DFT results

According to OFR2, a Ti-for-Bi substitution in eulytite-type bismuth germanate (site fraction 1/8) (remark: doubtful) has a computed widest gap near the Fermi level of 2.476 eV. Experiment gives undoped Bi4Ge3O12 (eulytite, I-43d) a band gap of 4.1 eV (298 K, approximate value).
According to DD-RSH-CAM, Er substituting for Nb in B-Nb2O5 (C2/c) (1 in 8) (remark: doubtful: the run may have ended in a false, metastable or unconverged electronic or spin state) has a computed widest gap near the Fermi level of 2.659 eV, a computed gap between filled and empty levels of 2.659 eV and a largest spin moment on one atom of 3.823 μB. Measurements on undoped Nb2O5 (phase not stated) find a band gap of 3.4 eV (approximate).
According to HSE06+D3(BJ), a neutral S vacancy (site 4 of 7) in Mo4S7Te (P3m1) (36-atom cell) has a computed widest gap near the Fermi level of 0.230 eV and a computed gap between filled and empty levels of 0.044 eV.
At the DD-r2SCANH level, ScAlN2 (P2/m) shows a computed widest gap near the Fermi level of 2.120 eV and a computed gap between filled and empty levels of 2.120 eV.
According to SCAN, Si10C9Br (P3m1) (dopant pair: middle) has a computed widest gap near the Fermi level of 0.914 eV and a computed gap between filled and empty levels of 0.392 eV.
According to HSE06 hybrid DFT, an In-for-Cu substitution (site 2 of 3) in γ-copper molybdate (P-1) (site fraction 1/6) (remark: doubtful: the cell isn't fully relaxed) has a computed widest gap near the Fermi level of 2.424 eV, a computed gap between filled and empty levels of 0.000 eV, a net spin moment of the cell of 4 μB and a largest spin moment on one atom of 0.785 μB.